With r2SCAN, we obtain for MgFe2O4 [Fd-3m] a conventional cell volume of 602.0 Å³ and a number of formula units Z of 8.
Calculations on sodium lutetium indium oxide (Na2LuInO4) [No. 12] with r2SCAN+rVV10 yield a conventional cell volume of 201.1 Å³ and a number of formula units Z of 2.
Calculations on BiNbAs2Cl2 [No. 187] with optB88-vdW yield a conventional cell volume of 139.9 Å³, a number of formula units Z of 1 and a volume per atom of 23.32 Å³.
Calculations on CaIn2Si2 [P4mm] with PET-OMat-S (machine-learned potential) yield a conventional cell volume (5 atoms) of 142.5 Å³.
Calculations on GeSiN2O [No. 4] with MACE-MPA-0 (machine-learned potential) yield a conventional cell volume (10 atoms) of 132.3 Å³ and a volume per atom of 13.23 Å³.
Calculations on B2 AgCd with PBE yield a conventional cell volume (Z = 1) of 38.61 Å³.
With PBEsol, we obtain for fcc iridium [No. 225] a conventional cell volume of 56.32 Å³, a number of atoms in the cell of 4 and a volume per atom of 14.08 Å³.
Calculations on diiron carbide [No. 140] with PBEsol yield a conventional cell volume of 100.7 Å³ and a number of formula units Z of 4.